DFT results

Crystal, Symmetry, Functional, Result
AsTe, Fm-3m, PBEsol, cell volume V (8 atoms) 200.3 Å³; volume per atom 25.03 Å³
Ag2GeS3, Cc, r2SCAN, volume of the conventional unit cell (24 atoms) 533.5 Å³; volume per atom 22.23 Å³
scandium aluminum silicide Sc2AlSi2, Immm, PBEsol, volume of the conventional unit cell 171.7 Å³; number of atoms in the cell 10; volume per atom 17.17 Å³
titanium tin sulfide TiSnS4, C2/m, PBE+D3(BJ), unit cell volume (24 atoms) 488.9 Å³; volume per atom 20.37 Å³
MgCd3Te2Se2, Cmm2, LDA, unit cell volume (16 atoms) 470.8 Å³; volume per atom 29.42 Å³
TaMo5, P2/m, r2SCAN-L, cell volume V (6 atoms) 96.90 Å³
titanium niobium carbide TiNb2C2, Immm, r2SCAN+SOC, volume of the unit cell (Z = 2) 129.0 Å³; volume per atom 12.90 Å³
titanium gold tin carbide Ti4AuSnC2, P-6m2, HSE06, volume of the conventional unit cell 113.4 Å³; number of formula units Z 1
Zn2Ga7Al2, C2/m, r2SCAN, volume of the conventional unit cell 391.2 Å³; number of atoms in the cell 22
PtNiCuAl3 intermetallic, P3m1, HSE06, volume of the conventional unit cell (Z = 1) 78.73 Å³; volume per atom 13.12 Å³
Hf10PdZn3Pb2 intermetallic, Amm2, r2SCAN+rVV10, cell volume V (Z = 2) 666.6 Å³
ZrSSe, C2/m, LDA, cell volume V (12 atoms) 269.3 Å³